LiMnZrS4 in Imma
functional: DFT (PBEsol)
cell volume V (28 atoms): 534.2 Å³

LaAgAlIn in F-43m
functional: DFT (PBEsol)
cell volume V: 359.7 Å³
number of formula units Z: 4

HgCo(SeCN)4 in I-4
functional: r2SCAN+rVV10
cell volume V (28 atoms): 569.2 Å³

Ba5Sr2La6Mg16Au18Te13 in P4/mmm
functional: DFT (r2SCAN)
cell volume V: 1593 Å³
number of atoms in the cell: 60
volume per atom: 26.55 Å³

CsCl-type RhAl
functional: optB88-vdW
cell volume V (Z = 1): 27.14 Å³
volume per atom: 13.57 Å³

Hg2CdSTe2 in Imm2
functional: DFT (PBE)
cell volume V (Z = 2): 397.9 Å³
volume per atom: 33.16 Å³

LiAuGe2 in P-6m2
functional: DFT (r2SCAN)
cell volume V (Z = 1): 132.7 Å³

Ge3Se5O in P1
functional: SevenNet-0 (machine-learned potential)
cell volume V: 240.5 Å³
number of formula units Z: 1

BiSbTe3 in R3m
functional: PBE+D3(BJ)
cell volume V (hexagonal axes, Z = 3): 485.1 Å³

NiCo4Pd in P3m1
functional: MACE-MPA-0 (machine-learned potential)
cell volume V: 70.98 Å³
number of formula units Z: 1

RbCl2 in I4/mmm
functional: MACE-MPA-0 (machine-learned potential)
cell volume V (Z = 4): 459.3 Å³

ScCuSnS3 in P21/m
functional: SG4
cell volume V (Z = 2): 221.9 Å³
volume per atom: 18.49 Å³